First-principles data

CuAl0.5B0.5Se2 (space group I-42d), random alloy; DFT-r2SCAN; mean nearest neighbour distances (Al–Se) 2.39 Å; mean nearest neighbour distances (B–Se) 2.11 Å
ScVxAs1−xO4 (x = 0.5) (space group #141), random-alloy phase; DFT-r2SCAN; mean nearest neighbour distances (V–O) 1.70 Å; mean nearest neighbour distances (As–O) 1.68 Å
YBiIr2O7 (space group #227), random-alloy phase; DFT-r2SCAN; mean nearest neighbour distances (Y–O) 2.38 Å; mean nearest neighbour distances (Bi–O) 2.44 Å
BaZr0.2Si0.8(PO4)2 (space group #12), random-alloy phase; DFT-r2SCAN; mean nearest neighbour distances (Zr–O) 2.06 Å; mean nearest neighbour distances (Si–O) 1.77 Å
SnxZr1−xO2 (x = 0.619) (space group #136), random-alloy phase; DFT-r2SCAN; mean nearest neighbour distances (Sn–O) 2.07 Å; mean nearest neighbour distances (Zr–O) 2.10 Å